Task: estimate the r2SCAN+rVV10 result for In5As4P in I4/m.
Answer: magnetic moment 0.00 μB per formula unit

Task: estimate the DFT (PBEsol) result for V2Mo2Fe2Si5 in Ibam (remark: the magnetic order is undecided).
Answer: total magnetic moment 0.00 μB per formula unit